At the r2SCAN meta-GGA level, AgLa2S4 in P21/c (T/K = 300) shows an ω at 50% κ_ph accumulation of 39 cm^-1 and an ω at 90% κ_ph accumulation of 143 cm^-1.
According to r2SCAN+rVV10, GePS in Pnna (at 300 K) has an ω at 50% κ_ph accumulation of 54 cm^-1 and an ω at 90% κ_ph accumulation of 121 cm^-1.
At the r2SCAN meta-GGA level, SrMg2N2 in P-3m1 (at 300 K) shows an ω at 50% κ_ph accumulation of 83 cm^-1 and an ω at 90% κ_ph accumulation of 263 cm^-1.
According to r2SCAN+U, GaMnO5Y in Pbam (T/K = 300) has an ω at 50% κ_ph accumulation of 77 cm^-1 and an ω at 90% κ_ph accumulation of 186 cm^-1.
According to r2SCAN+rVV10, AgCaLaTe3 in P21/m (T/K = 300) has an ω at 50% κ_ph accumulation of 32 cm^-1 and an ω at 90% κ_ph accumulation of 102 cm^-1.
According to r2SCAN meta-GGA, Sr2AgF8 in Immm (at 300 K) has an ω at 50% κ_ph accumulation of 59 cm^-1 and an ω at 90% κ_ph accumulation of 227 cm^-1.
At the r2SCAN meta-GGA level, half-Heusler HfNiSn (T/K = 600) shows an ω at 50% κ_ph accumulation of 69 cm^-1 and an ω at 90% κ_ph accumulation of 149 cm^-1.
At the r2SCAN+U level, O6TaVZr in P42nm (T/K = 600) shows an ω at 50% κ_ph accumulation of 74 cm^-1 and an ω at 90% κ_ph accumulation of 232 cm^-1.
At the r2SCAN meta-GGA level, O7Si2SrZr in C2 (T/K = 300) shows an ω at 50% κ_ph accumulation of 92 cm^-1 and an ω at 90% κ_ph accumulation of 337 cm^-1.
At the r2SCAN+rVV10 level, AlGaTe4Zn in I-4 (T/K = 600) shows an ω at 50% κ_ph accumulation of 34 cm^-1 and an ω at 90% κ_ph accumulation of 72 cm^-1.
According to r2SCAN meta-GGA, Ca4O10Ti3 in Pbca (T/K = 300) has an ω at 50% κ_ph accumulation of 100 cm^-1 and an ω at 90% κ_ph accumulation of 358 cm^-1.